Simulation summary

Task: estimate the r2SCAN+rVV10 result for AuBe5-type ZrNi5.
Answer: atomization energy per atom 5.39 eV/atom

Task: estimate the RPA result for wurtzite InN (P63mc) (on the r2SCAN structure).
Answer: atomization energy per atom 3.66 eV/atom
Experimentally, it has a cohesive energy of 175 kcal/mol (wurtzite).

Q: What does r2SCAN+rVV10 give for hexagonal Pd2Ge?
A: The atomization energy per atom is 4.86 eV/atom.